{"formula": "thorium cobalt carbide Th2CoC", "sg": "Cmcm", "xc": "r²SCAN", "energy above hull [meV/atom]": 9, "cohesive energy [eV/atom]": 6.35, "states at Fermi level [per eV per atom]": 0.58, "unenhanced Sommerfeld coefficient [mJ/(mol K²)]": 5.44, "density [g/cm³]": 11.24, "formation energy with spin-orbit coupling [eV/atom]": -0.313}
{"formula": "intermetallic Ti7Zn", "sg": "I4/mmm", "xc": "r²SCAN", "energy above hull [meV/atom]": 44, "cohesive energy [eV/atom]": 4.31, "states at Fermi level [per eV per atom]": 1.12, "unenhanced Sommerfeld coefficient [mJ/(mol K²)]": 21.20, "density [g/cm³]": 4.94}
{"formula": "platinum aluminum silicide Pt3Al5Si", "sg": "C2/c", "xc": "r²SCAN", "energy above hull [meV/atom]": 10, "cohesive energy [eV/atom]": 5.32, "states at Fermi level [per eV per atom]": 0.36, "unenhanced Sommerfeld coefficient [mJ/(mol K²)]": 7.56, "density [g/cm³]": 8.20, "formation energy with spin-orbit coupling [eV/atom]": -0.911}
{"formula": "yttrium cobalt zinc boride YCo3ZnB", "sg": "P6/mmm", "xc": "r²SCAN", "energy above hull [meV/atom]": 48, "cohesive energy [eV/atom]": 4.61, "states at Fermi level [per eV per atom]": 0.60, "unenhanced Sommerfeld coefficient [mJ/(mol K²)]": 8.46, "density [g/cm³]": 7.44}